compound  symmetry  system  functional  remark  result
Ag₃CoC₆P₆  P3̄1m, trigonal  -  MGGAC  -  theoretical min. direct gap 2.057 eV
Ga3AlN3P  Pm  Zn substituting for Ga (site 1 of 3), 1 in 12  DFT-LDA  doubtful: it includes the strain energy of another functional's geometry  energy of substitution 0.54 eV
Sr₃P₄O₁₃  P1̄, triclinic  -  r2SCAN meta-GGA  -  elastic constant C44 39.3 GPa; elastic constant C55 38.6 GPa; elastic constant C66 29.3 GPa; elastic constant C14 4.5 GPa; elastic constant C15 -1.6 GPa; elastic constant C16 -0.7 GPa
La3AuAl3Sn2  P-62m  -  r2SCAN meta-GGA  -  σ_abs/V for a small spherical nanoparticle in water at λ = 400–700 nm 13 μm²/μm³; σ_abs/V for a small spherical nanoparticle in water at λ = 700–1350 nm 3.9 μm²/μm³
IrMnLa₂N₄  C2/c, monoclinic  -  r2SCAN meta-GGA  the magnetic order is undecided  maximum local magnetic moment 1.84 μB; spontaneous magnetization 0.20 T; spin polarization ratio at the Fermi energy (absolute value) 74 %; energy of the lowest non-ferromagnetic order relative to the ferromagnetic state 2 meV per magnetic atom
C₃H₉B₃Cl₉N₃Si₃  R3c, rhombohedral  -  r2SCAN+rVV10 shifted to the HSE06 gap  -  refractive index n (λ → ∞) 1.66; ε∞ 2.77; optical constant n at 589 nm 1.68; long-wavelength Δn 0.080; birefringence at 589 nm 0.085; Abbe value 49
CuCaF₅  C2/c, monoclinic  -  r2SCAN shifted to the HSE06 gap  -  refractive index n (λ → ∞) 1.61; ε∞ 2.60; optical constant n at 589 nm 1.66; long-wavelength Δn 0.109; birefringence at 589 nm 0.154; Abbe value 15
CoRuMgSi  F4̄3m, cubic  neutral Co antisite on the Ru site, 32-atom simulation cell  WC  -  electronic DOS in a window of about ±0.4 eV centered on the Fermi energy 0.621 states/eV per atom
Mn₂SrOTe₂  Pmmn, orthorhombic  -  r2SCAN+rVV10  -  enthalpy of formation -1.52 eV per atom
TaNb2Au  P4mm  -  r2SCAN meta-GGA  -  Ta 5d orbital occupancy per atom 3.9; Ta 5d-band center vs. EF (occupied states) -2.16 eV; Nb 4d orbital occupancy per atom 4.3; Nb 4d-band center vs. EF (occupied states) -1.95 eV; Au 5d orbital occupancy per atom 9.5; Au 5d-band center vs. EF (occupied states) -5.44 eV
tetragonal Zr₃GeO₈(001)/cubic calcium oxide (100) stack  -  -  r2SCAN+rVV10  -  work of separation per unit area 0.962 J/m2; shortest interatomic distance across the interface 2.38 Å; interface dipole 0.793 eV
β-AgMgSb  -  valence-band holes  HSE06+SOC  -  thermopower S with 1e+18 carriers/cm³ at 300 K 7 uV/K; thermopower S with 1e+19 carriers/cm³ at 300 K 7 uV/K; thermopower S with 1e+20 carriers/cm³ at 300 K 8 uV/K; thermopower S with 1e+21 carriers/cm³ at 300 K 7 uV/K
4H-SiC(0001̄) with a Pd₂B overlayer  -  -  r2SCAN meta-GGA  -  areal energy density of the interface 1.20 J/m2
3C-SiC(110) with an osmium overlayer  -  -  r2SCAN meta-GGA  -  areal energy density of the interface 2.98 J/m2
tetragonal KBH₄  -  -  r2SCAN with HSE06 band edges  only lower bounds  p-type doping limit above the VBM 4.90 eV; n-type doping limit below the CBM 0.32 eV
CdTi₂C MAX phase  -  -  r2SCAN meta-GGA  -  Ti 3d projected DOS at the Fermi level (states/eV per Ti atom) 0.71; Cd 4d projected DOS at the Fermi level (states/eV per Cd atom) 0.013; C 2p projected DOS at the Fermi level (states/eV per C atom) 0.066